Compound, Space group, Method, Remark, Result
Y2Co5B4, Fmmm, DFT (r2SCAN), -, net moment 0.49 μB per formula unit
CoPtAuCu, Pmm2, DFT (PBE), another spin order may be lower, total magnetic moment 2.31 μB per formula unit
Cd31ReO16Te16, C2, DFT (r2SCAN), -, total spin moment 0.00 μB per formula unit
ZrFe, Cmcm, DFT (r2SCAN), -, total magnetic moment per formula unit 0.00 μB
Ta2NbTe2S4, P3m1, r²SCAN+rVV10, -, total spin moment per formula unit 0.53 μB
Co14Cu, P42/mnm, DFT (r2SCAN), -, total magnetic moment 25.97 μB per formula unit
ZnWO4, P2/c, r²SCAN+U, -, net moment per formula unit 0.00 μB
CoIn2Ni9, P4/mmm, DFT (PBEsol), another spin order may be lower, net magnetic moment 5.21 μB per formula unit